Computed values

Calculations on tetragonal Bi1 La2 Pd4 Sn3 (space group P-4m2) with r2SCAN yield a bare Drude plasma energy of 4.29 eV, a smallest principal value of unscreened ħω_p of 2.85 eV, an energy of the lowest-lying plasmon of 11.94 eV, a Q_LSP (−ε′/ε″) at 633 nm of 0.35, an α_s (opaque sample) of 41 % and a visible light transmittance of a 10 nm film of 40 %.

With HSE06 with spin–orbit coupling, we obtain for conduction electrons in cubic ordered Mg0.75Hg0.25Te (space group P-43m) a maximum PF/τ at 300 K with a Seebeck coefficient of at least 100 μV/K in magnitude of 2.9 ×10¹⁰ W/(m K² s).

Calculations on Ag2Ga2Te3S (space group C2) with r2SCAN+rVV10 yield a C11 of 76.8 GPa, a C12 of 45.1 GPa, a C13 of 32.9 GPa, a C22 of 72.2 GPa, a C23 of 43.1 GPa and a C33 of 60.6 GPa.

Calculations on orthorhombic Bi4 Sc3 Zr1 (space group Cmmm) with r2SCAN+rVV10 yield a CIELAB lightness L* of 74, an a* value of 1, a CIELAB b* (+ yellow, − blue) of 0.00 and a C* of 1.

Calculations on rock-salt CsF (space group Fm-3m) with r2SCAN yield a band center of the strongest IR absorption of 124 cm^-1, an integrated IR intensity (strongest peak) of 302 km/mol, a sum of infrared (IR) band intensities of 302 km/mol and a highest LO frequency of the IR-active modes of 238 cm^-1. In experiments on it, the zone-centre LO phonon is 245 cm⁻¹ (rock salt).

Calculations on cubic Co2 Ga1 Mo1 (space group Fm-3m) with r2SCAN yield a bare Drude plasma energy of 3.66 eV, an energy of the lowest-lying plasmon of 16.40 eV, an α_s (opaque sample) of 44 %, a visible light transmittance of a 10 nm film of 7 % and an interband ε_2 averaged over 800–2500 nm of 11.

With r2SCAN, we obtain for Sr4SnRuO8 (space group P4/mmm) a visible light transmittance of a 10 nm film of 87 %, a spectral width of the hyperbolic regime of 0.62 eV and an interband ε_2 averaged over 800–2500 nm of 0.00.

Calculations on Cmcm DyCl3(001) on P63/mmc InSe(0001) with r2SCAN+rVV10 with HSE06 band edges (remark: 4f levels left out) yield a barrier height for holes going from DyCl3 to InSe of -2.92 eV and a barrier height for electrons going from InSe to DyCl3 of 0.744 eV.

Calculations on monoclinic Ba1 Na5 P4 Ta1 (space group Cc) with r2SCAN+rVV10 yield an average Bader charge of Na of 0.82 e, an average Bader charge of Ba of 1.28 e, an average Bader charge of Ta of 1.50 e and an average Bader charge of P of -1.73 e.

Calculations on tetragonal Ba1 Co2 Ge2 (space group I4/mmm) with r2SCAN (remark: without LO-TO splitting) yield a highest phonon wavenumber at q = 0 (without LO–TO splitting) of 302 cm^-1.

Calculations on HfTiZnAl (space group P4mm) with r2SCAN yield a heat of formation of -0.30 eV atom⁻¹.

With r2SCAN, we obtain for rhombohedral As1 O1 Y2 (space group R-3m) a rigidity modulus of 58.9 GPa, a Young's modulus of 149 GPa, a Poisson's coefficient ν of 0.27, a density ρ of 5.90 g/cm3, a bulk modulus (K) of 106 GPa and a universal elastic anisotropy (A_U) of 0.36.

Calculations on tetragonal Cr1 Mg1 O10 Si4 (space group P4/ncc) with r2SCAN+U yield a volume of 12.1 Å^3/atom.

Calculations on Lu3InGaN5 (space group Imm2) with SevenNet-0+D3(BJ) (machine-learned potential) yield a heat of formation of -1.25 eV atom⁻¹.

Calculations on a-(SiO2)0.56(CaO)0.44 with r2SCAN+rVV10 (remark: a learned potential made the glass) yield a density ρ of 2.676 g/cm3, a Young's modulus of 63.215 GPa, an average cation coordination number of 4.877, a bond length (mean) of 2.030 Å and an energy of formation of -3.165 eV atom⁻¹.

With r2SCAN with spin–orbit coupling, we obtain for hole carriers in orthorhombic O4 Sr3 Zn1 (space group Cmmm) a Seebeck coefficient S at T = 600 K and doping concentration 1e+18 cm⁻³ of 790 μV/K, a Seebeck coefficient S at T = 600 K and doping concentration 1e+19 cm⁻³ of 592 μV/K, a Seebeck coefficient S at T = 600 K and doping concentration 1e+20 cm⁻³ of 396 μV/K and a Seebeck coefficient S at T = 600 K and doping concentration 1e+21 cm⁻³ of 210 μV/K.

With r2SCAN shifted to the HSE06 gap, we obtain for orthorhombic Ca1 Li1 O4 V1 (space group Cmcm) a refractive index extrapolated to infinite wavelength of 1.88, a high-frequency dielectric constant ε_∞ of 3.55, a n at 589 nm of 1.93, an optical birefringence (λ → ∞) of 0.067, a Δn at 589 nm of 0.072 and an Abbe value of 31.

With HSE06, we obtain for orthorhombic Ba2 O7 P2 (space group Pnma) a calculated band gap E_g of 6.97 eV.

Calculations on sanguite (KCuCl3) with HSE06 yield a maximum absolute site-projected moment within Cu spheres of 0.66 μ_B.

With r2SCAN, we obtain for K2ZnSi4O10 (space group P212121) an effective electron mass in the a direction of 0.50 m₀, an electron mass parallel to the c-axis of 0.51 m₀ and a m_e*[010] of 0.51 m₀.

With r2SCAN+rVV10, we obtain for orthorhombic SrCd2Br6·8H2O (space group P21212) a n(Br 4p) per atom summed over filled states of 5.6 and an occupied Br 4p band centre relative to the VBM of -1.15 eV.

With r2SCAN, we obtain for cubic Al1 Cl6 K2 Li1 (space group Fm-3m) a heat of formation of -2.05 eV atom⁻¹.

With TM, we obtain for neutral antisite In on the P sublattice (site 1 of 3) in monoclinic In6 N2 P3 Sb1 (space group Pm) (24-atom cell, from the pure elements) (remark: doubtful: it includes the strain energy of another functional's geometry) a ΔE_f of 2.40 eV.

Calculations on tetragonal B2 Nb1 Ta2 (space group P4/mbm) with Eliashberg theory (on r2SCAN's linear response, with PBEsol's spin-orbit correction) yield a γ (r2SCAN, with SOC correction if any) of 3.37 mJ/(mol K²), an anisotropic Eliashberg Tc with the r2SCAN functional (incl. SOC correction, if any) of 0.0 K, an electron-phonon coupling strength of 0.19, a superconducting critical temperature T_c from the isotropic Eliashberg equations of 0.0 K, a λ⟨ω²⟩ (r2SCAN, with any SOC correction) of 262 meV² and an ω_log (r2SCAN, with any SOC correction) of 27.8 meV.

With r2SCAN, we obtain for tetragonal Co2 Fe2 Ge1 Si1 V2 (space group P-4m2) a CIELAB lightness L* of 84, an a* value of -2, a CIELAB b* (+ yellow, − blue) of 0.00 and a C* of 2.

Calculations on HfCo7 (space group P4/mmm) with r2SCAN yield an average Bader volume of Hf of 12.1 Å^3 and an average Bader volume of Co of 11.8 Å^3.

Calculations on an O vacancy defect in tetragonal Ga1 O6 Sr2 Ta1 (space group I4/m) (site 4e at 0 0 0.25) with r2SCAN with HSE06 band edges (remark: further charges may be stable) yield a (2+/0) charge transition level above the VBM of 3.47 eV, a (2+/0) charge transition level below the CBM of 2.19 eV, a (0/-) charge transition level above the VBM of 4.87 eV, a (0/-) charge transition level below the CBM of 0.80 eV, a (-/2-) charge transition level above the VBM of 5.04 eV and a (-/2-) charge transition level below the CBM of 0.62 eV.

With r2SCAN with spin–orbit coupling, we obtain for orthorhombic F4 Ge1 V1 (space group Pmn21) a spin magnetisation of 0.42 T.

With r2SCAN, we obtain for rhombohedral Al2 Ca1 O7 Sb2 (space group R32) (at 300 K) a frequency below which phonons contribute 50% of κ_L in 100 nm grains of 66 cm^-1 and a frequency below which phonons contribute 90% of κ_L in 100 nm grains of 169 cm^-1.

Calculations on conduction electrons in monoclinic Ge1 S2 Sr2 Te2 (space group P21/m) with r2SCAN with spin–orbit coupling (remark: The undoped crystal's own electrons and holes change the coefficient by 10 μV/K or more up to 10¹⁹ per cm³ at 900 K, and the second set's often at heavier doping and lower temperature too. Those values hang on the gap, and on giving electrons and holes the same relaxation time. r2SCAN usually makes a gap too narrow. HSE06 gives these bands a gap of 0.99 eV) yield a Seebeck coefficient S at T = 900 K and doping concentration 1e+18 cm⁻³ of -298 μV/K, a Seebeck coefficient S at T = 900 K and doping concentration 1e+19 cm⁻³ of -367 μV/K, a Seebeck coefficient S at T = 900 K and doping concentration 1e+20 cm⁻³ of -194 μV/K and a Seebeck coefficient S at T = 900 K and doping concentration 1e+21 cm⁻³ of -86 μV/K.

Calculations on the (111) face of monoclinic O7 P2 V1 (space group C2/c) with r2SCAN+U yield a surface energy γ of 0.86 J/m2.

Calculations on the rhombohedral Ni3S2(01-12)/tetragonal Ga2AsP(100) [zincblende (110)] interface with r2SCAN+rVV10 with HSE06 band edges (remark: this method failed a lab check: a barrier's change between two metals on one substrate) yield a Φ_Bn of 1.16 eV and a Φ_Bp of 0.60 eV.